First-principles data

DFT-LDA predicts that a neutral In vacancy (next to 4 Ag and 8 In) in AgIn4 (I4/mmm) (25-atom cell) (remark: doubtful) has a density of electronic states g(E) within roughly 0.4 eV on either side of the Fermi level of 0.431 states/eV per atom.
r2SCAN meta-GGA gives EuIrP (P213) an Ir–P nearest-neighbor distance of 2.27 Å and a Eu–P nearest-neighbor distance of 3.02 Å.
r2SCAN+rVV10 predicts that the (100) surface of PrAuSb2 (P4/nmm) (ending in PrAuSb2 over PrAuSb2) has a direction-averaged surface stress (tensile positive) of 0.4 N/m.
the study of a defect (r2SCAN+rVV10, against HSE06's band edges) predicts that H_i in B7Be3N7Te3 (P-1, triclinic) has an E_form (mid-gap Fermi level, growth conditions favoring the defect) of 1.40 eV.